Q: What does r²SCAN give for orthorhombic Al2MnY (Cmcm)?
A: The volume-normalized absorption cross section of a small nanosphere in water (400–700 nm) is 17 μm²/μm³ and the volume-normalized absorption cross section of a small nanosphere in water (700–1350 nm) is 5.0 μm²/μm³.

Q: What does r²SCAN+rVV10 give for cubic BiAu (Fm-3m, #225)?
A: The volume-normalized absorption cross section of a small nanosphere in water (400–700 nm) is 7.1 μm²/μm³ and the volume-normalized absorption cross section of a small nanosphere in water (700–1350 nm) is 2.4 μm²/μm³.

Q: What does r²SCAN give for monoclinic Ga<sub>2</sub>Pt<sub>4</sub>La<sub>3</sub> (C2/m, #12)?
A: The volume-normalized absorption cross section of a small nanosphere in water (400–700 nm) is 19 μm²/μm³ and the volume-normalized absorption cross section of a small nanosphere in water (700–1350 nm) is 6.0 μm²/μm³.

Q: What does r²SCAN give for tetragonal Mn<sub>5</sub>V<sub>4</sub>Sc (P4/mmm, #123)?
A: The volume-normalized absorption cross section of a small nanosphere in water (400–700 nm) is 12 μm²/μm³ and the volume-normalized absorption cross section of a small nanosphere in water (700–1350 nm) is 6.5 μm²/μm³.

Q: What does r²SCAN give for rhombohedral AgPt<sub>8</sub>Y<sub>3</sub> (R3m, #160)?
A: The volume-normalized absorption cross section of a small nanosphere in water (400–700 nm) is 14 μm²/μm³ and the volume-normalized absorption cross section of a small nanosphere in water (700–1350 nm) is 5.6 μm²/μm³.

Task: estimate the r²SCAN result for monoclinic RuZr<sub>4</sub>Sc (C2/m, #12).
Answer: volume-normalized absorption cross section of a small nanosphere in water (400–700 nm) 11 μm²/μm³ and volume-normalized absorption cross section of a small nanosphere in water (700–1350 nm) 4.2 μm²/μm³

Task: estimate the r²SCAN result for hexagonal AgCuIrMg<sub>3</sub>Y<sub>3</sub> (P-6, #174).
Answer: volume-normalized absorption cross section of a small nanosphere in water (400–700 nm) 22 μm²/μm³ and volume-normalized absorption cross section of a small nanosphere in water (700–1350 nm) 5.5 μm²/μm³

Task: estimate the r²SCAN result for monoclinic NiB<sub>4</sub> (Cm, #8).
Answer: volume-normalized absorption cross section of a small nanosphere in water (400–700 nm) 12 μm²/μm³ and volume-normalized absorption cross section of a small nanosphere in water (700–1350 nm) 8.0 μm²/μm³

Task: estimate the r²SCAN result for PtCu3Zn4 (Pmma).
Answer: volume-normalized absorption cross section of a small nanosphere in water (400–700 nm) 28 μm²/μm³ and volume-normalized absorption cross section of a small nanosphere in water (700–1350 nm) 1.8 μm²/μm³

Task: estimate the r²SCAN+U result for trigonal Pt<sub>2</sub>NiO<sub>6</sub> (P-31m, #162).
Answer: volume-normalized absorption cross section of a small nanosphere in water (400–700 nm) 6.8 μm²/μm³ and volume-normalized absorption cross section of a small nanosphere in water (700–1350 nm) 10 μm²/μm³

Q: What does r²SCAN give for MnFeN2 (R3m)?
A: The volume-normalized absorption cross section of a small nanosphere in water (400–700 nm) is 17 μm²/μm³ and the volume-normalized absorption cross section of a small nanosphere in water (700–1350 nm) is 6.5 μm²/μm³.

Q: What does r²SCAN give for cubic BiAgLi<sub>2</sub> (F-43m, #216)?
A: The volume-normalized absorption cross section of a small nanosphere in water (400–700 nm) is 9.5 μm²/μm³ and the volume-normalized absorption cross section of a small nanosphere in water (700–1350 nm) is 4.7 μm²/μm³.

Task: estimate the r²SCAN result for tetragonal SnCoYLa<sub>2</sub> (P4/mmm, #123).
Answer: volume-normalized absorption cross section of a small nanosphere in water (400–700 nm) 14 μm²/μm³ and volume-normalized absorption cross section of a small nanosphere in water (700–1350 nm) 5.3 μm²/μm³

Q: What does r²SCAN give for ScCu4Si2 (P42/mnm)?
A: The volume-normalized absorption cross section of a small nanosphere in water (400–700 nm) is 19 μm²/μm³ and the volume-normalized absorption cross section of a small nanosphere in water (700–1350 nm) is 5.6 μm²/μm³.

Q: What does r²SCAN give for TaFeRu2 (Fm-3m)?
A: The volume-normalized absorption cross section of a small nanosphere in water (400–700 nm) is 8.1 μm²/μm³ and the volume-normalized absorption cross section of a small nanosphere in water (700–1350 nm) is 3.0 μm²/μm³.

Q: What does r²SCAN give for orthorhombic Ga<sub>8</sub>Cu<sub>3</sub>La<sub>3</sub> (Immm, #71)?
A: The volume-normalized absorption cross section of a small nanosphere in water (400–700 nm) is 12 μm²/μm³ and the volume-normalized absorption cross section of a small nanosphere in water (700–1350 nm) is 3.4 μm²/μm³.

Q: What does r²SCAN give for cubic Al<sub>20</sub>V<sub>2</sub>La (Fd-3m, #227)?
A: The volume-normalized absorption cross section of a small nanosphere in water (400–700 nm) is 11 μm²/μm³ and the volume-normalized absorption cross section of a small nanosphere in water (700–1350 nm) is 2.3 μm²/μm³.

Task: estimate the r²SCAN result for cubic RhMnCrGe (F-43m, #216).
Answer: volume-normalized absorption cross section of a small nanosphere in water (400–700 nm) 9.4 μm²/μm³ and volume-normalized absorption cross section of a small nanosphere in water (700–1350 nm) 4.6 μm²/μm³

Task: estimate the r²SCAN result for tetragonal CuRhMnMg (I-4m2, #119).
Answer: volume-normalized absorption cross section of a small nanosphere in water (400–700 nm) 16 μm²/μm³ and volume-normalized absorption cross section of a small nanosphere in water (700–1350 nm) 4.0 μm²/μm³

Task: estimate the r²SCAN result for tetragonal Cu<sub>2</sub>PtMn (P4/mmm, #123).
Answer: volume-normalized absorption cross section of a small nanosphere in water (400–700 nm) 14 μm²/μm³ and volume-normalized absorption cross section of a small nanosphere in water (700–1350 nm) 4.6 μm²/μm³

Task: estimate the r²SCAN result for rhombohedral Ir<sub>3</sub>Y<sub>2</sub>Ge (R-3m, #166).
Answer: volume-normalized absorption cross section of a small nanosphere in water (400–700 nm) 16 μm²/μm³ and volume-normalized absorption cross section of a small nanosphere in water (700–1350 nm) 4.1 μm²/μm³

Q: What does r²SCAN give for orthorhombic PdBa<sub>2</sub>Ge (Amm2, #38)?
A: The volume-normalized absorption cross section of a small nanosphere in water (400–700 nm) is 18 μm²/μm³ and the volume-normalized absorption cross section of a small nanosphere in water (700–1350 nm) is 5.9 μm²/μm³.

Task: estimate the r²SCAN result for orthorhombic Pt<sub>3</sub>V<sub>12</sub>Si (Pmmm, #47).
Answer: volume-normalized absorption cross section of a small nanosphere in water (400–700 nm) 10 μm²/μm³ and volume-normalized absorption cross section of a small nanosphere in water (700–1350 nm) 2.7 μm²/μm³

Task: estimate the r²SCAN result for Ag2AuGa2 (C2/c).
Answer: volume-normalized absorption cross section of a small nanosphere in water (400–700 nm) 11 μm²/μm³ and volume-normalized absorption cross section of a small nanosphere in water (700–1350 nm) 3.1 μm²/μm³

Task: estimate the r²SCAN result for tetragonal SnZnCu<sub>2</sub>Se<sub>4</sub> (I-42m, #121).
Answer: volume-normalized absorption cross section of a small nanosphere in water (400–700 nm) 7.7 μm²/μm³ and volume-normalized absorption cross section of a small nanosphere in water (700–1350 nm) 4.6 μm²/μm³

Task: estimate the r²SCAN result for MgIr4B4 (P42/n).
Answer: volume-normalized absorption cross section of a small nanosphere in water (400–700 nm) 11 μm²/μm³ and volume-normalized absorption cross section of a small nanosphere in water (700–1350 nm) 4.3 μm²/μm³

Task: estimate the r²SCAN+rVV10 result for CsCuZrTeS2 (Cmcm).
Answer: volume-normalized absorption cross section of a small nanosphere in water (400–700 nm) 13 μm²/μm³ and volume-normalized absorption cross section of a small nanosphere in water (700–1350 nm) 1.1 μm²/μm³

Q: What does r²SCAN give for tetragonal Ga<sub>5</sub>InTi<sub>4</sub> (P4/m, #83)?
A: The volume-normalized absorption cross section of a small nanosphere in water (400–700 nm) is 13 μm²/μm³ and the volume-normalized absorption cross section of a small nanosphere in water (700–1350 nm) is 5.2 μm²/μm³.

Q: What does r²SCAN+rVV10 give for monoclinic Au<sub>2</sub>Ba<sub>2</sub>Sb (C2/m, #12)?
A: The volume-normalized absorption cross section of a small nanosphere in water (400–700 nm) is 17 μm²/μm³ and the volume-normalized absorption cross section of a small nanosphere in water (700–1350 nm) is 4.9 μm²/μm³.

Q: What does r²SCAN give for monoclinic Al<sub>2</sub>Ag<sub>4</sub>Sc<sub>3</sub> (C2/m, #12)?
A: The volume-normalized absorption cross section of a small nanosphere in water (400–700 nm) is 26 μm²/μm³ and the volume-normalized absorption cross section of a small nanosphere in water (700–1350 nm) is 5.9 μm²/μm³.

Task: estimate the r²SCAN result for orthorhombic Pt<sub>2</sub>B (Pnma, #62).
Answer: volume-normalized absorption cross section of a small nanosphere in water (400–700 nm) 15 μm²/μm³ and volume-normalized absorption cross section of a small nanosphere in water (700–1350 nm) 6.6 μm²/μm³

Task: estimate the r²SCAN result for orthorhombic Zn<sub>3</sub>AgCu (Pnma, #62).
Answer: volume-normalized absorption cross section of a small nanosphere in water (400–700 nm) 13 μm²/μm³ and volume-normalized absorption cross section of a small nanosphere in water (700–1350 nm) 3.0 μm²/μm³